Calculated properties

[r2SCAN meta-GGA] KNaO6SiU (P4_2/m, #84), element: O: energy to create one oxygen vacancy on a crystal facet = 2.04 eV
[r2SCAN+U] KMo2O12P3 (C2, #5), element: O: energy to create one oxygen vacancy on a crystal facet = 3.64 eV